Cd$_2$Ge$_2$AsP$_3$ (C2, no. 5) / r²SCAN / elastic constant (C44) 47.0 GPa / elastic constant (C55) 31.3 GPa / elastic constant (C66) 49.5 GPa / elastic constant (C15) -15.5 GPa / elastic constant (C25) 1.6 GPa / elastic constant (C35) 9.6 GPa